NaAgTe (P63/mmc) by PBEsol => bulk modulus 31 GPa
Cd2VCl6 (R-3) by r²SCAN+U+rVV10 => field gradient Vzz (Cl) 7.38 ×10²¹ V/m², field gradient's asymmetry (Cl) 0.57, quadrupole coupling size (Cl) 14.6 MHz, highest NQR line (Cl) 7.68 MHz
zirconium disulphide (Fd-3m) by r²SCAN => mean phonon frequency (Zr) 152 cm-1, mean phonon frequency (S) 245 cm-1
Nb2B2C (R-3m), spin-orbit: if heavy by r²SCAN with the coupling to phonons => Sommerfeld coefficient γ in r2SCAN, with any correction for spin-orbit coupling 7.25 mJ/(mol K²)